Computed values

Within DFT (r2SCAN), Mg5Al2 in C2/m is found to have an unscreened intraband plasma energy of 7.37 eV, a smallest principal value of unscreened ħω_p of 6.80 eV, a lowest plasmon energy of 12.26 eV, a localised surface plasmon Q factor (−ε1/ε2) for 633 nm light of 2.0, an opaque-surface solar absorptance α_sol of 13 % and a visible transmittance T_vis at a film thickness of 10 nm of 16 %.
La₂GaSi₃ in Imm2, #44 was studied in DFT (r2SCAN), where its unscreened intraband plasma energy equals 4.27 eV, its smallest principal value of unscreened ħω_p equals 3.77 eV, its lowest plasmon energy equals 14.14 eV, its localised surface plasmon Q factor (−ε1/ε2) for 633 nm light equals 0.03, its opaque-surface solar absorptance α_sol equals 43 % and its visible transmittance T_vis at a film thickness of 10 nm equals 29 %.
Hf₃Ga₂Al₄ in C2/m, #12 was studied in DFT (r2SCAN), where its unscreened intraband plasma energy equals 2.97 eV, its smallest principal value of unscreened ħω_p equals 2.69 eV, its lowest plasmon energy equals 16.38 eV, its opaque-surface solar absorptance α_sol equals 43 %, its visible transmittance T_vis at a film thickness of 10 nm equals 20 % and its spectral width of the hyperbolic regime equals 0.00 eV.
NiIn₃ in Cmcm, #63 was studied in DFT (r2SCAN), where its unscreened intraband plasma energy equals 5.69 eV, its smallest principal value of unscreened ħω_p equals 5.24 eV, its lowest plasmon energy equals 12.20 eV, its localised surface plasmon Q factor (−ε1/ε2) for 633 nm light equals 0.42, its opaque-surface solar absorptance α_sol equals 29 % and its visible transmittance T_vis at a film thickness of 10 nm equals 14 %.
Within DFT (r2SCAN), TiPdB in Cmcm, #63 is found to have an unscreened intraband plasma energy of 4.91 eV, a smallest principal value of unscreened ħω_p of 2.10 eV, a lowest plasmon energy of 16.60 eV, an opaque-surface solar absorptance α_sol of 41 %, a visible transmittance T_vis at a film thickness of 10 nm of 21 % and a spectral width of the hyperbolic regime of 0.08 eV.
Within DFT (r2SCAN), Pd₈Sn₂As in P4/mmm, #123 is found to have an unscreened intraband plasma energy of 3.21 eV, a smallest principal value of unscreened ħω_p of 3.10 eV, a localised surface plasmon Q factor (−ε1/ε2) for 633 nm light of 0.28, an opaque-surface solar absorptance α_sol of 37 %, a visible transmittance T_vis at a film thickness of 10 nm of 20 % and a spectral width of the hyperbolic regime of 0.00 eV.
Sr₂MgZn₄Si₃ in P4̄m2, #115 was studied in DFT (r2SCAN), where its unscreened intraband plasma energy equals 3.67 eV, its smallest principal value of unscreened ħω_p equals 1.45 eV, its lowest plasmon energy equals 13.02 eV, its opaque-surface solar absorptance α_sol equals 49 %, its visible transmittance T_vis at a film thickness of 10 nm equals 21 % and its spectral width of the hyperbolic regime equals 0.55 eV.
Within DFT (r2SCAN), Ag₄ZnSn in P4/mmm, #123 is found to have an unscreened intraband plasma energy of 7.51 eV, a smallest principal value of unscreened ħω_p of 6.66 eV, a lowest plasmon energy of 8.67 eV, a localised surface plasmon Q factor (−ε1/ε2) for 633 nm light of 1.4, an opaque-surface solar absorptance α_sol of 19 % and a visible transmittance T_vis at a film thickness of 10 nm of 22 %.
Within DFT (r2SCAN), Fe₂Si in Cmcm, #63 is found to have an unscreened intraband plasma energy of 5.55 eV, a smallest principal value of unscreened ħω_p of 5.30 eV, a lowest plasmon energy of 20.71 eV, a localised surface plasmon Q factor (−ε1/ε2) for 633 nm light of 0.07, an opaque-surface solar absorptance α_sol of 40 % and a visible transmittance T_vis at a film thickness of 10 nm of 28 %.
Within r2SCAN+rVV10, BiSbAs in C2/m is found to have an unscreened intraband plasma energy of 2.22 eV, a smallest principal value of unscreened ħω_p of 2.11 eV, a lowest plasmon energy of 15.62 eV, an opaque-surface solar absorptance α_sol of 37 %, a visible transmittance T_vis at a film thickness of 10 nm of 12 % and a spectral width of the hyperbolic regime of 0.00 eV.
Within DFT (r2SCAN), LaPd7As2 in I4/mmm is found to have an unscreened intraband plasma energy of 3.83 eV, a smallest principal value of unscreened ħω_p of 3.07 eV, a lowest plasmon energy of 11.92 eV, an opaque-surface solar absorptance α_sol of 48 %, a visible transmittance T_vis at a film thickness of 10 nm of 25 % and a spectral width of the hyperbolic regime of 0.00 eV.
Within DFT (r2SCAN), Rh2CrGa in P4/mmm is found to have an unscreened intraband plasma energy of 3.43 eV, a smallest principal value of unscreened ħω_p of 3.31 eV, a lowest plasmon energy of 13.67 eV, an opaque-surface solar absorptance α_sol of 43 %, a visible transmittance T_vis at a film thickness of 10 nm of 22 % and a spectral width of the hyperbolic regime of 0.00 eV.
Rb₂Mo₃As₃ in P6̄m2, #187 was studied in r2SCAN+rVV10, where its unscreened intraband plasma energy equals 1.56 eV, its smallest principal value of unscreened ħω_p equals 0.62 eV, its lowest plasmon energy equals 0.63 eV, its photon-energy span of the clear window above the plasmon equals 0.00 eV, its opaque-surface solar absorptance α_sol equals 62 % and its visible transmittance T_vis at a film thickness of 10 nm equals 25 %.
Ba₂Ag₃Sn in Fmmm, #69 was studied in DFT (r2SCAN), where its unscreened intraband plasma energy equals 2.41 eV, its smallest principal value of unscreened ħω_p equals 1.09 eV, its lowest plasmon energy equals 7.86 eV, its localised surface plasmon Q factor (−ε1/ε2) for 633 nm light equals 0.60, its opaque-surface solar absorptance α_sol equals 44 % and its visible transmittance T_vis at a film thickness of 10 nm equals 43 %.
Within DFT (r2SCAN), Nb₂VIr in Ama2, #40 is found to have an unscreened intraband plasma energy of 3.94 eV, a smallest principal value of unscreened ħω_p of 3.87 eV, a lowest plasmon energy of 10.59 eV, a localised surface plasmon Q factor (−ε1/ε2) for 633 nm light of 0.11, an opaque-surface solar absorptance α_sol of 34 % and a visible transmittance T_vis at a film thickness of 10 nm of 11 %.
Sn₃Bi₂ in Immm, #71 was studied in r2SCAN+rVV10, where its unscreened intraband plasma energy equals 7.13 eV, its smallest principal value of unscreened ħω_p equals 5.73 eV, its lowest plasmon energy equals 13.98 eV, its localised surface plasmon Q factor (−ε1/ε2) for 633 nm light equals 0.93, its opaque-surface solar absorptance α_sol equals 20 % and its visible transmittance T_vis at a film thickness of 10 nm equals 10 %.
Within DFT (r2SCAN), MgHf₂Au₆ in C2/m, #12 is found to have an unscreened intraband plasma energy of 3.96 eV, a smallest principal value of unscreened ħω_p of 3.24 eV, a lowest plasmon energy of 11.49 eV, an opaque-surface solar absorptance α_sol of 47 %, a visible transmittance T_vis at a film thickness of 10 nm of 26 % and a spectral width of the hyperbolic regime of 0.00 eV.
Within DFT (r2SCAN), Sc2Pt2Ga in C2/c is found to have an unscreened intraband plasma energy of 2.99 eV, a smallest principal value of unscreened ħω_p of 2.21 eV, a lowest plasmon energy of 12.62 eV, a localised surface plasmon Q factor (−ε1/ε2) for 633 nm light of 0.13, an opaque-surface solar absorptance α_sol of 43 % and a visible transmittance T_vis at a film thickness of 10 nm of 31 %.
Within DFT (r2SCAN), Nb₃V₃Ir₂ in R32, #155 is found to have an unscreened intraband plasma energy of 3.92 eV, a lowest plasmon energy of 10.33 eV, a localised surface plasmon Q factor (−ε1/ε2) for 633 nm light of 0.12, an opaque-surface solar absorptance α_sol of 34 %, a visible transmittance T_vis at a film thickness of 10 nm of 11 % and a spectral width of the hyperbolic regime of 0.00 eV.
Within r2SCAN+U, rutile-type CrO₂ is found to have an unscreened intraband plasma energy of 2.07 eV, a smallest principal value of unscreened ħω_p of 1.80 eV, a lowest plasmon energy of 10.29 eV, an opaque-surface solar absorptance α_sol of 68 %, a visible transmittance T_vis at a film thickness of 10 nm of 81 % and a spectral width of the hyperbolic regime of 0.00 eV. When CrO2 (rutile, P42/mnm) is measured, the plasma energy is 2 eV (film, approximate, decoupled (unscreened) plasma energy, optical reflectivity).
Within DFT (r2SCAN), Zr₅CSb₃ in P6₃/mcm, #193 is found to have an unscreened intraband plasma energy of 2.22 eV, a smallest principal value of unscreened ħω_p of 1.85 eV, a lowest plasmon energy of 18.22 eV, an opaque-surface solar absorptance α_sol of 46 %, a visible transmittance T_vis at a film thickness of 10 nm of 23 % and a spectral width of the hyperbolic regime of 0.00 eV.
Within DFT (r2SCAN), HfTaB₄ in Immm, #71 is found to have an unscreened intraband plasma energy of 7.22 eV, a smallest principal value of unscreened ħω_p of 6.83 eV, a lowest plasmon energy of 22.82 eV, a localised surface plasmon Q factor (−ε1/ε2) for 633 nm light of 0.52, an opaque-surface solar absorptance α_sol of 33 % and a visible transmittance T_vis at a film thickness of 10 nm of 31 %.
Ba₂AuBi₅ in I4mm, #107 was studied in r2SCAN+rVV10, where its unscreened intraband plasma energy equals 4.52 eV, its smallest principal value of unscreened ħω_p equals 3.29 eV, its lowest plasmon energy equals 10.38 eV, its localised surface plasmon Q factor (−ε1/ε2) for 633 nm light equals 0.72, its opaque-surface solar absorptance α_sol equals 34 % and its visible transmittance T_vis at a film thickness of 10 nm equals 35 %.
Within DFT (r2SCAN), Hf3Ni2Ir in Cmmm is found to have an unscreened intraband plasma energy of 4.09 eV, a smallest principal value of unscreened ħω_p of 2.97 eV, a lowest plasmon energy of 16.28 eV, an opaque-surface solar absorptance α_sol of 45 %, a visible transmittance T_vis at a film thickness of 10 nm of 32 % and a spectral width of the hyperbolic regime of 0.00 eV.